[r²SCAN+rVV10] Fr₂AuBr₇ (I4/mmm): average atomic basin volume of francium from Bader analysis = 46.1 Å3, average atomic basin volume of gold from Bader analysis = 19.4 Å3, average atomic basin volume of bromine from Bader analysis = 35.9 Å3
[r2SCAN meta-GGA] Sc₆Ru₅Pt (Immm): average atomic basin volume of scandium from Bader analysis = 10.0 Å3, average atomic basin volume of ruthenium from Bader analysis = 22.5 Å3, average atomic basin volume of platinum from Bader analysis = 24.9 Å3
[r²SCAN+rVV10] Na₂PaSnTe₄ (P2/m): average atomic basin volume of sodium from Bader analysis = 10.3 Å3, average atomic basin volume of protactinium from Bader analysis = 23.6 Å3, average atomic basin volume of tin from Bader analysis = 25.1 Å3, average atomic basin volume of tellurium from Bader analysis = 47.0 Å3
[r2SCAN meta-GGA] Sr₂PbPtO₆ (P2₁/c): average atomic basin volume of strontium from Bader analysis = 15.9 Å3, average atomic basin volume of lead from Bader analysis = 13.8 Å3, average atomic basin volume of platinum from Bader analysis = 12.5 Å3, average atomic basin volume of oxygen from Bader analysis = 13.0 Å3
[r2SCAN meta-GGA] Nd2Zn15Ge2 (R-3m): average atomic basin volume of neodymium from Bader analysis = 20.2 Å3, average atomic basin volume of zinc from Bader analysis = 15.4 Å3, average atomic basin volume of germanium from Bader analysis = 19.6 Å3
[r²SCAN+U] BaV₁₃O₁₈ (P1): average atomic basin volume of barium from Bader analysis = 23.9 Å3, average atomic basin volume of vanadium from Bader analysis = 8.3 Å3, average atomic basin volume of oxygen from Bader analysis = 11.9 Å3
[r2SCAN meta-GGA] ScCuGe (Pnma): average atomic basin volume of scandium from Bader analysis = 11.3 Å3, average atomic basin volume of copper from Bader analysis = 15.0 Å3, average atomic basin volume of germanium from Bader analysis = 22.4 Å3
[r²SCAN+rVV10] Tl2UNpS6 (P21/c): average atomic basin volume of thallium from Bader analysis = 29.3 Å3, average atomic basin volume of uranium from Bader analysis = 17.4 Å3, average atomic basin volume of neptunium from Bader analysis = 19.0 Å3, average atomic basin volume of sulfur from Bader analysis = 28.2 Å3
[r2SCAN meta-GGA] HfZrPd₂ (Pmc2₁): average atomic basin volume of hafnium from Bader analysis = 14.8 Å3, average atomic basin volume of zirconium from Bader analysis = 14.5 Å3, average atomic basin volume of palladium from Bader analysis = 22.9 Å3
[r2SCAN meta-GGA] Pd₇AuAs₂ (I4/mmm): average atomic basin volume of palladium from Bader analysis = 16.5 Å3, average atomic basin volume of gold from Bader analysis = 18.0 Å3, average atomic basin volume of arsenic from Bader analysis = 14.4 Å3
[r2SCAN meta-GGA] YPdPtAu (Pmmm): average atomic basin volume of yttrium from Bader analysis = 12.8 Å3, average atomic basin volume of palladium from Bader analysis = 17.7 Å3, average atomic basin volume of platinum from Bader analysis = 20.7 Å3, average atomic basin volume of gold from Bader analysis = 20.0 Å3
[r2SCAN meta-GGA] Sc4NiGa12 (Im-3m): average atomic basin volume of scandium from Bader analysis = 11.6 Å3, average atomic basin volume of nickel from Bader analysis = 14.4 Å3, average atomic basin volume of gallium from Bader analysis = 18.4 Å3